Computed values

Dion–Jacobson layered perovskite CsBiNb₂O₇
functional: hybrid DFT (HSE06)
ε∞: 4.24
index of refraction: 2.06
birefringence Δn: 0.145
reflectivity below the band gap: 0.120
electronic contribution to the polarizability: 21.3 Å³ per formula unit

Sn₄SiGe₅ in Imm2, ε_biax = -2% in the (010) plane
functional: MACE-MPA-0 (machine-learned potential)
lowest zone-center optical phonon frequency (negative if imaginary): 33.93 1/cm

Ti₂NbTl in P4/mmm
functional: DFT (r2SCAN)
bulk modulus K: 118 GPa

BaLaCuTe₃ in Pnma, for T = 300 K
functional: r2SCAN+rVV10
median vg (heat carriers, lowest-κ direction): 1.2 km s⁻¹
median τ of heat-carrying phonons along the direction of lowest κ: 18 ps

film of orthorhombic P(010) on tetragonal Cu₂ZnGeSe₄(101)
functional: r2SCAN+rVV10
work of separation: 0.34 J/m^2
smallest cross-interface atomic separation: 2.24 Å
interface dipole potential: -0.44 eV

Ba₂YVO₆ in Fm3̄m
functional: DFT (r2SCAN)
max. phonon frequency: 775 1/cm
phonon band centre: 285 1/cm
Debye temperature from the first moment of the phonon density of states: 548 K
width of the largest phonon bandgap: 154 1/cm
zero-point energy: 53.1 meV/atom
gravimetric heat capacity at constant volume (298 K): 0.406 J/g·K

Sc₃Co₄Pd₂In₃ in I4/mmm
functional: DFT (r2SCAN)
shear elastic modulus: 65 GPa
Young's modulus: 164 GPa

Ni₅ZnAl₆ in Cmmm
functional: DFT (r2SCAN)
reflectance at a wavelength of 450 nm: 55 %
reflectance at a wavelength of 550 nm: 53 %
reflectance at a wavelength of 633 nm: 47 %
reflectance at a wavelength of 650 nm: 46 %

HfTi₂AlN in P4/mmm
functional: DFT (r2SCAN)
unscreened Drude plasma frequency ħω_p: 2.03 eV
smallest principal value of unscreened ħω_p: 1.87 eV
lowest plasmon energy ħω_pl: 17.26 eV
percentage of solar radiation absorbed by an opaque slab: 48 %
daylight transmission at 10 nm thickness: 20 %
hyperbolic bandwidth: 0.00 eV

Hg₇O₃Cl₂ in Pbcm
functional: DFT (r2SCAN)
energy spacing of the two uppermost valence bands: 0.00 eV

SrCaS₂O₈ in R3̄, uniaxial strain ε = -0.8% along [0001]
functional: hybrid DFT (HSE06)
CBM effective mass: 0.48 m₀

Ce₂Rh₃Ge₅ in Ibam
functional: DFT (r2SCAN)
magnetization: 0.015 T
electron spin polarisation at εF: 6 %

Ru2FeAl in Fm-3m, spins parallel
functional: DFT (r2SCAN)
magnetic moment per atom: 0.81 μ_B/atom

Y5PdIn4 in P4/mmm
functional: DFT (r2SCAN)
electron occupation of the 4d subshell per yttrium atom: 2.1
band center ε_4d − EF of occupied Y states: -2.06 eV
electron occupation of the 4d subshell per palladium atom: 9.3
band center ε_4d − EF of occupied Pd states: -3.42 eV
electron occupation of the 5s subshell per indium atom: 1.2
band center ε_5s − EF of occupied In states: -5.85 eV

CaIrGa in Imma
functional: DFT (r2SCAN)
average QTAIM atomic volume of Ca: 12.7 Å³
average QTAIM atomic volume of Ir: 24.8 Å³
average QTAIM atomic volume of Ga: 16.8 Å³

C₄H₄CuN₄O₆ in Pmna
functional: r2SCAN+rVV10
max. phonon frequency: 3218 1/cm
phonon band centre: 872 1/cm
Debye temperature from the first moment of the phonon density of states: 1672 K
width of the largest phonon bandgap: 1559 1/cm
zero-point energy: 162.1 meV/atom
gravimetric heat capacity at constant volume (298 K): 0.837 J/g·K